Computed values

ZnMnGa4Se8 (P-4) was studied in r2SCAN+rVV10, where its constant-volume heat capacity (Cv, 50 K) equals 115 J/(mol K), its constant-volume heat capacity (Cv, 100 K) equals 225 J/(mol K), its constant-volume heat capacity (Cv, 200 K) equals 307 J/(mol K), its constant-volume heat capacity (Cv, 298 K) equals 329 J/(mol K), its constant-volume heat capacity (Cv, 600 K) equals 344 J/(mol K) and its constant-volume heat capacity (Cv, 1000 K) equals 347 J/(mol K).
Within DFT-r2SCAN, Ti3Te (Pm-3n) is found to have an energy above the convex hull of 71 meV/atom, an E_coh of 4.45 eV/atom, a DOS(EF) of 1.20 per eV per atom, a γ_bare of 11.28 mJ/(mol K²), a density of 6.45 g/cm3 and a heat of formation with spin-orbit effects included of -0.365 eV/atom.
Within r2SCAN+rVV10, Ca6Sb2PS (P2_1/c) is found to have an energy above the convex hull of 110 meV/atom, an E_coh of 3.94 eV/atom, a DOS(EF) of 0.21 per eV per atom, a γ_bare of 5.1 mJ/(mol K²), a density of 3.08 g/cm3 and a heat of formation with spin-orbit effects included of -1.390 eV/atom.
Tl3USe3 (P21/m) was studied in r2SCAN+rVV10, where its energy above the convex hull equals 41 meV/atom, its E_coh equals 3.88 eV/atom, its DOS(EF) equals 0.24 per eV per atom, its γ_bare equals 3.92 mJ/(mol K²), its density equals 8.07 g/cm3 and its heat of formation with spin-orbit effects included equals -0.797 eV/atom.